Task: estimate the r2SCAN result for Sr7Sn(BO3)6 in R-3, rhombohedral.
Answer: unit cell volume (hexagonal axes, 96 atoms) 1246 Å³ and volume per atom 12.98 Å³

Q: What does PET-OMAD-S (machine-learned potential) give for alpha-Sn in Fd-3m, cubic?
A: The unit cell volume (8 atoms) is 278.4 Å³ and the volume per atom is 34.80 Å³.

Task: estimate the LDA result for Sn4SSeTe2 in R-3m, rhombohedral.
Answer: unit cell volume (hexagonal axes) 654.1 Å³ and number of atoms in the cell 24

Task: estimate the rev-vdW-DF2 result for AlBNAs in R3m, rhombohedral.
Answer: unit cell volume (hexagonal axes) 150.6 Å³ and number of formula units Z 3

Q: What does Stillinger-Weber (force field) give for HgZn3S4 in R3m, rhombohedral?
A: The unit cell volume (hexagonal axes) is 505.4 Å³, the number of formula units Z is 3 and the volume per atom is 21.06 Å³.

Task: estimate the r²SCAN+SOC result for Ti3IrGa5 in P-62m, hexagonal.
Answer: unit cell volume 141.1 Å³, number of atoms in the cell 9 and volume per atom 15.68 Å³

Q: What does r2SCAN give for WMoS3O in Amm2, orthorhombic?
A: The unit cell volume (Z = 2) is 195.8 Å³ and the volume per atom is 16.32 Å³.

Q: What does r2SCAN give for YNi3Ga2 in Cmmm, orthorhombic?
A: The unit cell volume (12 atoms) is 174.7 Å³ and the volume per atom is 14.56 Å³.

Q: What does PBEsol give for GdS in Fm-3m?
A: The unit cell volume is 168.3 Å³ and the number of atoms in the cell is 8.

Task: estimate the r2SCAN result for IrPt8 in I4/mmm.
Answer: unit cell volume 273.1 Å³, number of atoms in the cell 18 and volume per atom 15.17 Å³

Task: estimate the LDA result for AlAgCu4 in F-43m, cubic.
Answer: unit cell volume 301.3 Å³ and number of atoms in the cell 24

Task: estimate the PET-OMAD-S+D3(BJ) (machine-learned potential) result for NaPSSe in R3m.
Answer: unit cell volume (hexagonal axes) 225.2 Å³ and number of atoms in the cell 12

Q: What does r2SCAN give for SrZnO2 in I-4m2, tetragonal?
A: The unit cell volume (8 atoms) is 105.5 Å³ and the volume per atom is 13.19 Å³.

Q: What does r²SCAN+U give for CoPtAsO6 in P-31c, trigonal?
A: The unit cell volume (Z = 2) is 185.8 Å³ and the volume per atom is 10.32 Å³.

Task: estimate the r2SCAN result for AlPO4 in P4/m.
Answer: unit cell volume 233.0 Å³, number of atoms in the cell 24 and volume per atom 9.710 Å³

Task: estimate the HSE06 result for Li2HgSnSeTe3 in Cm.
Answer: unit cell volume 496.5 Å³ and number of atoms in the cell 16

Task: estimate the PBEsol+D3(BJ) result for RbN2 in I4/mmm, tetragonal.
Answer: unit cell volume (Z = 2) 119.8 Å³ and volume per atom 19.97 Å³

Q: What does rigid-ion Morse (force field) give for ZnSnO3 in R32, rhombohedral?
A: The unit cell volume (hexagonal axes, Z = 6) is 334.3 Å³ and the volume per atom is 11.14 Å³.

Q: What does LDA give for Ti3Al in P6_3/mmc, hexagonal?
A: The unit cell volume (8 atoms) is 124.8 Å³.

Task: estimate the PBEsol result for AgCuCd4 in C2/m, monoclinic.
Answer: unit cell volume 214.8 Å³ and number of atoms in the cell 12

Q: What does r2SCAN give for Pd6As2Se11 in P1, triclinic?
A: The unit cell volume (Z = 1) is 477.3 Å³.

Task: estimate the PBEsol result for SrMg2SnGe in I4mm.
Answer: unit cell volume 756.4 Å³ and number of formula units Z 6

Q: What does WC give for CaPb2 in R-3m, rhombohedral?
A: The unit cell volume (hexagonal axes, 9 atoms) is 299.3 Å³.

Q: What does HSE06 give for AlB3As4 in R3m, rhombohedral?
A: The unit cell volume (hexagonal axes) is 377.2 Å³ and the number of atoms in the cell is 24.